Calculated properties

1. amorphous AlN, Ti on Al's site: HSE06 hybrid DFT (remark: this method failed its lab check in oxides; a learned potential made the glass; the carrier often lies away from the defect) σ of ε(0/-1) − E_VBM over sites 0.29 eV
2. melt-quenched amorphous Ta₀.₂₈₅₇O₀.₇₁₄₃, Y incorporated on the Ta site: HSE06 hybrid DFT (remark: this method failed its lab check; a learned potential made the glass) σ of ε(0/-1) − E_VBM over sites 0.15 eV, σ of ε(-1/-2) − E_VBM over sites 0.25 eV, σ of ε(0/-2) − E_VBM over sites 0.18 eV